1. Nb$_{2}$Ni$_{3}$Ga [P6$_{3}$/mmc, No. 194]: r2SCAN distance to the convex hull 23 meV/atom, cohesive energy per atom 5.28 eV/atom, DOS(E$_{F}$) 0.90 per eV per atom, unrenormalised electronic heat capacity coefficient 12.78 mJ/(mol K²), ρ 8.96 g/cm^3
2. MgFeCoP$_{2}$ [I$\bar{4}$m2, No. 119]: r2SCAN distance to the convex hull 59 meV/atom, cohesive energy per atom 4.09 eV/atom, DOS(E$_{F}$) 0.30 per eV per atom, unrenormalised electronic heat capacity coefficient 3.50 mJ/(mol K²), ρ 5.32 g/cm^3
3. Ta$_{2}$NbRh$_{9}$ [P4/mmm, No. 123]: r2SCAN distance to the convex hull 2 meV/atom, cohesive energy per atom 6.57 eV/atom, DOS(E$_{F}$) 0.48 per eV per atom, unrenormalised electronic heat capacity coefficient 13.4 mJ/(mol K²), ρ 13.24 g/cm^3, formation energy per atom including spin-orbit coupling -0.624 eV/atom
4. SrIn$_{2}$ [P6$_{3}$/mmc, No. 194]: r2SCAN distance to the convex hull 0.0 meV/atom, cohesive energy per atom 2.82 eV/atom, DOS(E$_{F}$) 0.11 per eV per atom, unrenormalised electronic heat capacity coefficient 0.78 mJ/(mol K²), ρ 5.90 g/cm^3
5. AgAu$_{6}$Sb [Fmmm, No. 69]: r2SCAN distance to the convex hull 71 meV/atom, cohesive energy per atom 3.21 eV/atom, DOS(E$_{F}$) 0.27 per eV per atom, unrenormalised electronic heat capacity coefficient 5.04 mJ/(mol K²), ρ 15.89 g/cm^3, formation energy per atom including spin-orbit coupling 0.039 eV/atom
6. Ba$_{2}$NiCuAs$_{2}$ [P$\bar{6}$m2, No. 187], lattice parameters set to Sr$_{2}$NiCuAs$_{2}$ values: PBEsol+DMFT Sommerfeld constant 8.238 mJ/(mol K²)
7. Rb$_{2}$WCl$_{6}$ [C2/m, No. 12]: r²SCAN+U+rVV10 phonon entropy at 50 K 69.3 J/(mol K), phonon entropy at 100 K 159.3 J/(mol K), phonon entropy at 200 K 285.3 J/(mol K), phonon entropy at 298 K 368.1 J/(mol K), phonon entropy at 600 K 521.1 J/(mol K), phonon entropy at 1000 K 634.5 J/(mol K)
8. WO(PO4) [P212121]: r²SCAN+U phonon entropy at 50 K 9.8 J/(mol K), phonon entropy at 100 K 31.5 J/(mol K), phonon entropy at 200 K 78.4 J/(mol K), phonon entropy at 298 K 119.7 J/(mol K), phonon entropy at 600 K 213.5 J/(mol K), phonon entropy at 1000 K 294.7 J/(mol K)
9. Y$_{6}$Ge$_{2}$Se$_{3}$S [C2/m, No. 12]: r2SCAN distance to the convex hull 17 meV/atom, cohesive energy per atom 5.42 eV/atom, DOS(E$_{F}$) 0.27 per eV per atom, unrenormalised electronic heat capacity coefficient 7.7 mJ/(mol K²), ρ 5.42 g/cm^3
10. CuMnTe$_{4}$ [P2$_{1}$/c, No. 14]: r²SCAN+rVV10 distance to the convex hull 21 meV/atom, cohesive energy per atom 3.14 eV/atom, DOS(E$_{F}$) 0.33 per eV per atom, unrenormalised electronic heat capacity coefficient 4.74 mJ/(mol K²), ρ 6.86 g/cm^3, formation energy per atom including spin-orbit coupling -0.206 eV/atom
11. K$_{2}$Cu$_{3}$P$_{4}$O$_{12}$F$_{4}$ [P2$_{1}$/c, No. 14]: r2SCAN heat capacity at 50 K and constant volume 100 J/(mol K), heat capacity at 100 K and constant volume 215 J/(mol K), heat capacity at 200 K and constant volume 352 J/(mol K), heat capacity at 298 K and constant volume 435 J/(mol K), heat capacity at 600 K and constant volume 550 J/(mol K), heat capacity at 1000 K and constant volume 592 J/(mol K)
12. Ca2Ru [Fm-3m]: PBEsol minimum optical phonon frequency ω$_{min}$ at the Γ point (imaginary modes negative) 138.2 cm⁻¹, average linear CTE at room temperature 13.93 10⁻⁶/K, macroscopic Grüneisen parameter at room temperature 1.114, heat capacity at constant pressure (300 K) 74.91 J/(mol K), entropy at 298.15 K 122.82 J/(mol K)
13. WFe$_{3}$Ni$_{12}$ [P4/mmm, No. 123]: r2SCAN distance to the convex hull 33 meV/atom, cohesive energy per atom 4.94 eV/atom, DOS(E$_{F}$) 0.56 per eV per atom, unrenormalised electronic heat capacity coefficient 21.0 mJ/(mol K²), ρ 9.91 g/cm^3, formation energy per atom including spin-orbit coupling -0.080 eV/atom
14. Pr$_{3}$UO$_{6}$Cl$_{3}$ [P6$_{3}$/m, No. 176]: r2SCAN phonon entropy at 50 K 32 J/(mol K), phonon entropy at 100 K 108 J/(mol K), phonon entropy at 200 K 243 J/(mol K), phonon entropy at 298 K 346 J/(mol K), phonon entropy at 600 K 554 J/(mol K), phonon entropy at 1000 K 715 J/(mol K)
15. Ag$_{3}$SnCl$_{2}$F$_{6}$ [C2/m, No. 12]: r2SCAN distance to the convex hull 0.0 meV/atom, cohesive energy per atom 3.33 eV/atom, DOS(E$_{F}$) 0.31 per eV per atom, unrenormalised electronic heat capacity coefficient 8.6 mJ/(mol K²), ρ 5.09 g/cm^3, formation energy per atom including spin-orbit coupling -1.687 eV/atom
16. Zr$_{4}$GaC$_{2}$Sb [P$\bar{6}$m2, No. 187]: r2SCAN distance to the convex hull 50 meV/atom, cohesive energy per atom 6.28 eV/atom, DOS(E$_{F}$) 0.39 per eV per atom, unrenormalised electronic heat capacity coefficient 7.28 mJ/(mol K²), ρ 6.89 g/cm^3, formation energy per atom including spin-orbit coupling -0.859 eV/atom
17. ZnMnF$_{6}$ [P$\bar{3}$1c, No. 163]: r²SCAN+U heat capacity at 50 K and constant volume 24.8 J/(mol K), heat capacity at 100 K and constant volume 70.4 J/(mol K), heat capacity at 200 K and constant volume 131.2 J/(mol K), heat capacity at 298 K and constant volume 160.8 J/(mol K), heat capacity at 600 K and constant volume 188.0 J/(mol K), heat capacity at 1000 K and constant volume 195.2 J/(mol K)
18. SiSn [Pmma, No. 51]: r2SCAN minimum optical phonon frequency ω$_{min}$ at the Γ point (imaginary modes negative) 67.59 cm⁻¹, average linear CTE at room temperature 4.676 10⁻⁶/K, macroscopic Grüneisen parameter at room temperature 0.642, heat capacity at constant pressure (300 K) 44.88 J/(mol K), entropy at 298.15 K 61.42 J/(mol K)
19. Y$_{3}$Rh$_{2}$Ga$_{4}$ [C2/m, No. 12]: r2SCAN distance to the convex hull 52 meV/atom, cohesive energy per atom 4.68 eV/atom, DOS(E$_{F}$) 0.58 per eV per atom, unrenormalised electronic heat capacity coefficient 12.33 mJ/(mol K²), ρ 6.99 g/cm^3
20. Sr$_{2}$Mg$_{3}$O$_{5}$ [C2/m, No. 12]: PET-MAD, harmonic, on a structure that the potential relaxed and DFT didn't upper-to-lower edge frequency ratio of the lowest phonon band gap (machine-learning potential, 1 if no gap) 1, MLIP zero-point energy E$_{ZPE}$ 60.9 meV/atom, harmonic lattice entropy at 298 K from ML force field phonons 195 J/(mol K)
21. Sc$_{6}$TeSe$_{3}$S$_{2}$ [C2/m, No. 12]: r2SCAN distance to the convex hull 88 meV/atom, cohesive energy per atom 5.12 eV/atom, DOS(E$_{F}$) 0.58 per eV per atom, unrenormalised electronic heat capacity coefficient 16.3 mJ/(mol K²), ρ 4.75 g/cm^3, formation energy per atom including spin-orbit coupling -1.791 eV/atom
22. Sm2O3 [P-3m1]: r2SCAN heat capacity at 50 K and constant volume 21.5 J/(mol K), heat capacity at 100 K and constant volume 50.0 J/(mol K), heat capacity at 200 K and constant volume 86.5 J/(mol K), heat capacity at 298 K and constant volume 103.5 J/(mol K), heat capacity at 600 K and constant volume 118.5 J/(mol K), heat capacity at 1000 K and constant volume 122.5 J/(mol K) [measured: Sm2O3 (phase not stated): heat capacity = 114.9 J/(mol K) (ceramic, 300.76 K)]
23. Ta$_{4}$Mo$_{3}$Mn [P4/mmm, No. 123]: r2SCAN distance to the convex hull 34 meV/atom, cohesive energy per atom 6.64 eV/atom, DOS(E$_{F}$) 0.55 per eV per atom, unrenormalised electronic heat capacity coefficient 10.40 mJ/(mol K²), ρ 13.8 g/cm^3, formation energy per atom including spin-orbit coupling -0.157 eV/atom
24. NbMo$_{2}$Se$_{4}$Te$_{2}$ [P$\bar{6}$m2, No. 187], +1.6% strain applied along the [11$\bar{2}$0] axis: PBEsol+DMFT Sommerfeld constant 15.120 mJ/(mol K²)
25. Y$_{5}$ScIn$_{4}$ [P4/mmm, No. 123]: r2SCAN distance to the convex hull 92 meV/atom, cohesive energy per atom 3.91 eV/atom, DOS(E$_{F}$) 0.50 per eV per atom, unrenormalised electronic heat capacity coefficient 11.8 mJ/(mol K²), ρ 5.82 g/cm^3
26. MnGeN2 [Pna21]: r2SCAN phonon entropy at 50 K 3.2 J/(mol K), phonon entropy at 100 K 16.0 J/(mol K), phonon entropy at 200 K 44.8 J/(mol K), phonon entropy at 298 K 70.4 J/(mol K), phonon entropy at 600 K 128.0 J/(mol K), phonon entropy at 1000 K 176.0 J/(mol K)
27. Cd₂₀Ni₂Nd [#227]: r²SCAN+DMFT at 600 K with a fixed double counting (remark: 4f levels left out) proportion of states on the magnetic ions at the poorer edge of the DMFT band gap, defined as 0 if the gap is absent or set by a broad band 0.00 %, electronic heat capacity coefficient by DMFT 19.8 mJ/(mol K²)
28. Y(SeO$_{3}$)F [P2$_{1}$/m, No. 11]: r2SCAN phonon entropy at 50 K 16.2 J/(mol K), phonon entropy at 100 K 48.0 J/(mol K), phonon entropy at 200 K 104.4 J/(mol K), phonon entropy at 298 K 147.6 J/(mol K), phonon entropy at 600 K 238.8 J/(mol K), phonon entropy at 1000 K 311.4 J/(mol K)
29. TlSiP [R3m, No. 160]: PET-OMAD-S (machine-learned potential) minimum optical phonon frequency ω$_{min}$ at the Γ point (imaginary modes negative) 30.15 cm⁻¹, average linear CTE at room temperature 4.291 10⁻⁶/K, linear thermal expansivity normal to the c-axis at room temperature -0.852 10⁻⁶/K, CTE ∥ c at room temperature 14.58 10⁻⁶/K, macroscopic Grüneisen parameter at room temperature 0.518, heat capacity at constant pressure (300 K) 66.93 J/(mol K)
30. CuP [Cmcm, No. 63]: r2SCAN distance to the convex hull 116 meV/atom, cohesive energy per atom 3.67 eV/atom, DOS(E$_{F}$) 0.29 per eV per atom, unrenormalised electronic heat capacity coefficient 1.36 mJ/(mol K²), ρ 5.34 g/cm^3
31. Mn$_{3}$Rh [Immm, No. 71]: r2SCAN distance to the convex hull 17 meV/atom, cohesive energy per atom 4.10 eV/atom, DOS(E$_{F}$) 0.54 per eV per atom, unrenormalised electronic heat capacity coefficient 5.12 mJ/(mol K²), ρ 7.92 g/cm^3
32. LiAsN$_{2}$ [I$\bar{4}$2d, No. 122]: r²SCAN, harmonic upper edge divided by lower edge of the lowest-frequency gap in the r2SCAN phonon spectrum (set to 1 without a gap) 1.05, DFT-r2SCAN zero point energy 86.3 meV/atom, r²SCAN-calculated S$_{vib}$ at 298 K 53.6 J/(mol K)